Computed values

compound & symmetry & case & functional & remark & result \\
\hline
hexagonal Re$_{7}$CN$_{2}$ & No. 187 & - & PBEsol & - & magnetization M 0.0 μ_B/atom \\
monoclinic AcInSe$_{2}$ & No. 11 & - & r2SCANh & - & computed minimum vertical band gap 2.332 eV \\
CoTi2Se4 & C2/m & - & HSE06 & - & computed band gap 0.0 eV \\
Lu3AlO6 & R-3 & (21-31) surface & r²SCAN & - & surface ionization energy 5.4 eV \\
ZnSeO3 & Pbca & - & HSE06 & - & clamped-ion dielectric permittivity ε(∞) 3.31; n 1.82; Δn 0.165; sub-gap reflectivity R 0.084; electronic dipole polarizability 7.01 Å³ per formula unit \\
trigonal SrMg$_{2}$Bi$_{2}$ & No. 164 & Mg-site Al & r2SCAN+rVV10 with HSE06 band edges & - & number of unpaired electrons (q = +1) 0.00; number of unpaired electrons (q = 0) 1 \\
orthorhombic Ca$_{2}$NiRhSn$_{4}$ & No. 38 & - & r²SCAN & - & intensity reflection coefficient at 450 nm 48 %; intensity reflection coefficient at 550 nm 47 %; intensity reflection coefficient at 633 nm 48 %; intensity reflection coefficient at 650 nm 48 % \\
Ba2GeO4 & Pnma & - & r²SCAN & - & mean Ba on-site force constant 98 N/m; mean Ge on-site force constant 558 N/m; mean O on-site force constant 183 N/m \\
orthorhombic RbNaGeO$_{3}$ & No. 33 & - & r²SCAN & - & size of the Na NMR quadrupolar coupling C$_{Q}$ 0.770 MHz; highest pure quadrupole resonance frequency of sodium 0.424 MHz; EFG V$_{zz}$ (Ge) -12.0 ×10²¹ V/m²; quadrupole asymmetry parameter for germanium 0.89; size of the Ge NMR quadrupolar coupling C$_{Q}$ 56.7 MHz; highest pure quadrupole resonance frequency of germanium 8.83 MHz \\
orthorhombic TiNbCu$_{4}$ & No. 71 & - & r²SCAN & - & elastic constant C$_{44}$ 52.4 GPa; elastic constant C$_{55}$ 90.9 GPa; elastic constant C$_{66}$ 53.5 GPa \\
W2Rh3B5 & Imm2 & - & r²SCAN & metallic, and in good metals electrons carry most of the heat & B/G 1.71; longitudinal acoustic velocity 6.63 km s⁻¹; transverse acoustic velocity 3.80 km s⁻¹; v$_{m}$ 4.22 km s⁻¹; T$_{Debye}$ 574 K; minimum phonon thermal conductivity 1.6 W m⁻¹ K⁻¹ \\
trigonal HgGeS & No. 156 & (0001) plane strained biaxially by +1.2% & rVV10 & - & min. optical phonon freq. at Γ (imag. as negative) 25.73 cm-1 \\
tetragonal BaSr$_{4}$Y$_{4}$ & No. 139 & - & PBEsol & - & elastic stiffness constant C$_{33}$ 26.23 GPa; elastic stiffness constant C$_{44}$ 18.19 GPa; polycrystalline Poisson's ratio ν (Hill average) 0.302; isotropic aggregate V$_{P}$ 2.944 km s⁻¹; isotropic aggregate V$_{S}$ 1.569 km s⁻¹; elastic Debye temperature θ$_{D}$ 153.0 K \\
Li2AlO(BO3) & P21/c & - & r²SCAN & - & effective mass of electrons 0.58 m₀ \\
R-3m NaYS2(0001) on P-3m1 SrMg2Bi2(0001) & - & - & r2SCAN+rVV10 & - & W$_{sep}$ 0.46 J m-2; closest atomic contact across the interface 2.73 Å; interface dipole barrier -2.05 eV \\
tetragonal MnCoAl$_{2}$ & No. 123 & cell parameters taken from MnCoZn$_{2}$ & rVV10 & - & magnetization M 0.8 μ_B/atom \\